Calculated properties

crystal & symmetry & functional & result \\
\hline
Fe(BC4N4)2·2H2O & I-42d, tetragonal & r²SCAN+rVV10 & effective density of valence states at 300 K 2.1e+20 per cm³; distance to the next valence band of its spin 0.01 eV; distance to the valence top of the other spin 1.57 eV \\
Na3In3CrBr8 & C2/m, monoclinic & r²SCAN+U+rVV10 & effective density of valence states at 300 K 1.4e+20 per cm³; distance to the next valence band of its spin 0.25 eV; distance to the valence top of the other spin 0.32 eV \\
Ba2PuO2(AsO4)2 & C2/m, monoclinic & r2SCAN meta-GGA & effective density of valence states at 300 K 3.2e+20 per cm³; distance to the next valence band of its spin 0.13 eV; distance to the valence top of the other spin 0.40 eV \\
K2CoSi3O8 & P1, triclinic & r²SCAN+U & effective density of valence states at 300 K 1.3e+21 per cm³; distance to the next valence band of its spin 0.18 eV; distance to the valence top of the other spin 0.61 eV \\
AlCrNbO6 & P42nm & r²SCAN+U & effective density of valence states at 300 K 6.3e+19 per cm³; distance to the next valence band of its spin 0.00 eV; distance to the valence top of the other spin 0.18 eV \\
Rb2PaNp3O12 & P1, triclinic & r2SCAN meta-GGA & effective density of valence states at 300 K 4.7e+20 per cm³; distance to the next valence band of its spin 0.29 eV; distance to the valence top of the other spin 0.75 eV \\
TlIn2PaCl8 & P2/m, monoclinic & r²SCAN+rVV10 & effective density of valence states at 300 K 5e+20 per cm³; distance to the next valence band 0.18 eV \\
TlAg2VCl6 & P1, triclinic & r²SCAN+U+rVV10 & effective density of valence states at 300 K 1.3e+20 per cm³; distance to the next valence band of its spin 0.14 eV; distance to the valence top of the other spin 0.02 eV \\
Na4CuO3 & Cc & r2SCAN meta-GGA & effective density of valence states at 300 K 4.7e+20 per cm³; distance to the next valence band of its spin 0.00 eV; distance to the valence top of the other spin 0.12 eV \\
PbPaVO5 & C2/c, monoclinic & r2SCAN meta-GGA & effective density of valence states at 300 K 1.1e+20 per cm³; distance to the next valence band of its spin 0.09 eV \\
TlGdW2O8 & P-3m1 & r2SCAN meta-GGA & effective density of valence states at 300 K 2.3e+20 per cm³; distance to the next valence band of its spin 0.13 eV; distance to the valence top of the other spin 0.06 eV \\
La4Co3FeO12 & P-1, triclinic & r²SCAN+U & effective density of valence states at 300 K 5.1e+19 per cm³; distance to the next valence band of its spin 0.02 eV; distance to the valence top of the other spin 0.25 eV \\
Mg2FeI6 & C2/m, monoclinic & r²SCAN+U+rVV10 & effective density of valence states at 300 K 2.1e+20 per cm³; distance to the next valence band of its spin 0.00 eV \\
Na4MnNp3N8 & P-1, triclinic & r2SCAN meta-GGA & effective density of valence states at 300 K 6.1e+19 per cm³; distance to the next valence band of its spin 0.53 eV; distance to the valence top of the other spin 0.79 eV \\
Cs2MnAuCl6 & I4/mmm, tetragonal & r²SCAN+U+rVV10 & effective density of valence states at 300 K 2.7e+19 per cm³; distance to the next valence band of its spin 1.19 eV; distance to the valence top of the other spin 0.12 eV \\
Cu3FeCmTi3O12 & R-3, rhombohedral & r²SCAN+U & effective density of valence states at 300 K 4.4e+19 per cm³; distance to the next valence band of its spin 0.00 eV; distance to the valence top of the other spin 0.32 eV \\
thulium nickelate & P2_1/c, monoclinic & r²SCAN+U & effective density of valence states at 300 K 2.4e+19 per cm³; distance to the next valence band of its spin 0.00 eV; distance to the valence top of the other spin 0.76 eV \\
CuMn2(PO4)3 & P-1, triclinic & r²SCAN+U & effective density of valence states at 300 K 7.6e+20 per cm³; distance to the next valence band of its spin 0.09 eV; distance to the valence top of the other spin 0.48 eV \\
ordered Am2Zr1.5Ti0.5O7 & R-3m, rhombohedral & r2SCAN meta-GGA & effective density of valence states at 300 K 5.3e+20 per cm³; distance to the next valence band of its spin 0.00 eV; distance to the valence top of the other spin 2.14 eV \\
Eu3BiV4O16 & C222, orthorhombic & r2SCAN meta-GGA & effective density of valence states at 300 K 2.7e+20 per cm³; distance to the next valence band of its spin 0.04 eV; distance to the valence top of the other spin 0.11 eV \\
CsEuBi & P4/nmm, tetragonal & r²SCAN+rVV10 & effective density of valence states at 300 K 4.8e+21 per cm³; distance to the next valence band of its spin 0.00 eV; distance to the valence top of the other spin 0.96 eV \\
TlPb2PuCl8 & Pmmm, orthorhombic & r²SCAN+rVV10 & effective density of valence states at 300 K 4e+20 per cm³; distance to the next valence band of its spin 0.26 eV; distance to the valence top of the other spin 0.93 eV \\
CoPt(NH3)4(C2O4)2·4H2O & I222 & r²SCAN+U+rVV10 & effective density of valence states at 300 K 1.4e+21 per cm³; distance to the next valence band of its spin 0.00 eV; distance to the valence top of the other spin 0.02 eV \\
ZrCrRuAl & F-43m, cubic & r2SCAN meta-GGA & effective density of valence states at 300 K 7.4e+18 per cm³; distance to the next valence band of its spin 0.00 eV; distance to the valence top of the other spin 0.59 eV \\
Ag2CdGaF8 & P2/m, monoclinic & r2SCAN meta-GGA & effective density of valence states at 300 K 5.3e+20 per cm³; distance to the next valence band of its spin 0.22 eV; distance to the valence top of the other spin 0.37 eV \\
C7H7BF3KO & Pca21 & r²SCAN+rVV10 & effective density of valence states at 300 K 2.1e+21 per cm³; distance to the next valence band 0.00 eV \\
EuCd2I6 & R-3m, rhombohedral & r²SCAN+rVV10 & effective density of valence states at 300 K 3.7e+20 per cm³; distance to the next valence band of its spin 0.00 eV; distance to the valence top of the other spin 2.51 eV \\
Li4YPu3S8 & R-3m & r2SCAN meta-GGA & effective density of valence states at 300 K 1.9e+21 per cm³; distance to the next valence band of its spin 0.00 eV; distance to the valence top of the other spin 1.64 eV \\
C12H12CuN8 & P-1, triclinic & r²SCAN+rVV10 & effective density of valence states at 300 K 8.1e+20 per cm³; distance to the next valence band of its spin 0.03 eV; distance to the valence top of the other spin 0.00 eV \\
MgCo2SbO6 & R3, rhombohedral & r²SCAN+U & effective density of valence states at 300 K 4.3e+20 per cm³; distance to the next valence band of its spin 0.18 eV; distance to the valence top of the other spin 0.13 eV \\
Yb2Te5O13 & P-1, triclinic & r²SCAN+rVV10 & effective density of valence states at 300 K 2.7e+20 per cm³; distance to the next valence band of its spin 0.06 eV \\
C32H28N4NiO8 & P-1 & r²SCAN+rVV10 & effective density of valence states at 300 K 8.7e+20 per cm³; distance to the next valence band of its spin 0.44 eV; distance to the valence top of the other spin 0.34 eV \\